First-principles data

| Formula | Symmetry | Method | Result |
|---|---|---|---|
| NbCoAl | Amm2 | GGA-PBE | volume of the conventional unit cell (24 atoms) 339.8 Å³ |
| hafnium silicon telluride | P4/nmm, No. 129 | r²SCAN | conventional cell volume (Z = 2) 138.0 Å³ |
| BaSn2F6 | Immm | PET-MAD-S 1.6 (machine-learned potential) | cell volume 314.3 Å³; number of formula units Z 2 |
| RaBaSe2 | R-3m, No. 166 | HSE | cell volume (hexagonal axes) 457.6 Å³; number of formula units Z 3; volume per atom 38.14 Å³ |
| ordered Ba0.8Sr0.2HfO3 | R-3m, No. 166 | r²SCAN | volume of the conventional unit cell (hexagonal axes) 1084 Å³; number of atoms in the cell 75 |
| SiRuGe | P4/nmm, No. 129 | GGA-PBEsol | unit cell volume 89.98 Å³; number of formula units Z 2; volume per atom 15.00 Å³ |
| 3R-molybdenum disulphide | - | r2SCAN+D3(BJ) | unit cell volume (hexagonal axes) 160.3 Å³; number of atoms in the cell 9 |
| lithium persulfide | P63/mmc, No. 194 | PBEsol+D3(BJ) | conventional cell volume 121.2 Å³; number of atoms in the cell 8 |
| Ag8In | I4/mmm, No. 139 | mBEEF | unit-cell volume 321.3 Å³; number of atoms in the cell 18 |
| HfZrSnS6 | P3m1, No. 156 | PBE+D3(BJ) | conventional cell volume (Z = 1) 197.4 Å³; volume per atom 21.93 Å³ |
| CaLa3Al8 | P3m1, No. 156 | r²SCAN | unit cell volume (12 atoms) 266.6 Å³; volume per atom 22.22 Å³ |
| AuAg2InSn4 | P-3m1, No. 164 | r²SCAN | unit cell volume 195.5 Å³; number of formula units Z 1 |